PBE predicts that tetragonal HfZr2MoO8 (No. 115) has a unit cell volume (Z = 1) of 132.4 Å³ and a volume per atom of 11.03 Å³.
r2SCAN predicts that monoclinic Cr3Nb9S16 (No. 12) has a unit cell volume (Z = 2) of 988.4 Å³ and a volume per atom of 17.65 Å³.
PBEsol predicts that orthorhombic MgNi2P (No. 62) has a unit cell volume (Z = 4) of 199.2 Å³.
rev-vdW-DF2 predicts that 3R-MoSSe has a unit cell volume (hexagonal axes, Z = 3) of 172.6 Å³.
r2SCAN+rVV10 gives monoclinic PdInTiTe3 (No. 11) a unit cell volume (12 atoms) of 307.7 Å³.
PBEsol gives Ca2CdZn2Te5 (I-4m2) a unit cell volume of 691.3 Å³, a number of formula units Z of 2 and a volume per atom of 34.56 Å³.
r2SCAN predicts that monoclinic BaSr3Mg2AsP3 (No. 8) has a unit cell volume (20 atoms) of 568.5 Å³ and a volume per atom of 28.43 Å³.
r2SCAN+rVV10 gives trigonal Ba3Pr4P5 (No. 164) a unit cell volume (12 atoms) of 405.0 Å³.
PBEsol predicts that tetragonal germanium disulfide (GeS2) (No. 122) has a unit cell volume (12 atoms) of 281.7 Å³.
PET-OMat-S (machine-learned potential) predicts that MgLa3Al2 (P-3m1) has a unit cell volume of 341.6 Å³ and a number of formula units Z of 2.
AM05 gives hexagonal ZrZnSn (No. 194) a unit cell volume (6 atoms) of 114.7 Å³.
PBEsol gives La3Ni2N3P2 (I4/mmm) a unit cell volume (Z = 2) of 301.9 Å³ and a volume per atom of 15.09 Å³.